Calculated properties

anti-CdI2-type Ti2O (P-3m1) / PBEsol+DMFT / maximum dynamically screened moment of a d shell in the paramagnetic state 0.034 μ_B / largest instantaneous d-shell magnetic moment 1.575 μ_B / effective mass enhancement 1.220
KTlCdSnTe4 (I222), (010) surface, 16.8 Å film / r2SCAN / surface energy per unit area 0.18 J/m2
monoclinic Tl2NpTe3 (thallium neptunium telluride) (C2/m) / r2SCAN+rVV10 / m*h (∥ [10−1]) 0.18 m_0 / hole mass mh at 2 degrees from [101] 1.5 m_0 / hole effective mass along [010] 6.2 m_0
MnGa2AlSe6 (C2/c) / r2SCAN / ρλ along the worst axis 233 ×10⁻¹⁶ Ω m² / transport spin polarisation 100 %
trigonal TlCaSbI6 (P312) / r2SCAN+rVV10 / Vzz at the Tl nucleus -0.172 ×10²¹ V/m² / ηQ(Tl) 0.00 / Vzz at the Ca nucleus 0.134 ×10²¹ V/m² / ηQ(Ca) 0.00 / Ca quadrupolar coupling constant CQ (absolute value) 0.132 MHz / frequency of the uppermost Ca NQR line 0.028 MHz
orthorhombic Sc2Rh5Ir intermetallic (Pbam) / r2SCAN / real part of the dielectric function at 633 nm -23 / imaginary part of the relative permittivity at 633 nm 24
rhombohedral Na3Tl3PdO8 (sodium thallium palladium oxide) (R-3m) / r2SCAN / O 2p electron count per atom (filled states) 5.0 / centroid of the occupied O 2p PDOS (E_VBM = 0) -2.14 eV
tetragonal ordered CdSn0.5Si0.5P2 (I-4), absolute temperature 600 K / r2SCAN / phonon thermal conductivity (κph) 5.2 W/m·K / κL (isotopically pure) 5.3 W/m·K / lattice thermal conductivity of a polycrystal with 100 nm grains 2.2 W/m·K / thermal diffusivity of the lattice 3.0 mm²/s / CV per unit volume 1.72 MJ/(m³ K) / mode-heat-capacity-weighted average anharmonic linewidth as a percentage of frequency 2.3
rhombohedral Cd3Al2Se6 (cadmium aluminum selenide) (R3) / r2SCAN / formation enthalpy -0.85 eV per atom
demicheleite-(Cl) (bismuth sulfochloride) / r2SCAN+rVV10 and r2SCAN / electron Fröhlich coupling constant 2.62 / polaron binding energy E_pol (electron) 63 meV / electron polaron effective mass 1.4 m_0 / Fröhlich α (holes) 2.46 / hole polaron binding energy 60 meV / hole-polaron mass m_pol 1.2 m_0
cubic BaLu2O4 (barium lutetium oxide) (Fd-3m), (3 1 1) slab, a half-occupied layer of Lu termination above 2 O, from the bulk band edges / r2SCAN / surface ionization potential (IP) 4.23 eV
cubic Gd3InN (gadolinium indium nitride) (Pm-3m), face: (1 1 1) / r2SCAN+rVV10, with faces that a learned potential relaxed and DFT didn't / energy of formation of a 5 nm nanocrystal based on surface slabs optimised with an ML potential instead of DFT -0.858 eV per atom
triclinic LiAgSc2Se3Te (P1) / PBE0 / calculated electronic band gap 3.16 eV
CaHfWO6 (P-31c), at 300 K / r2SCAN / median group velocity vg of the heat carriers in the most thermally resistive direction 1.5 km s⁻¹ / median lifetime of the phonons responsible for heat conduction along the hardest heat-flow direction 13 ps
orthorhombic MoFe5Pt6 intermetallic (Immm) / r2SCAN + SOC / magnetic hardness parameter √(K/(μ₀M_s²)) 0.97 / upper bound on (BH)_max 236 kJ/m³ / spin magnetization 1.09 T
orthorhombic Rb2LiSnAs2 (rubidium lithium tin arsenide) (Ibam) / HSE06 / calculated electronic band gap 0.00 eV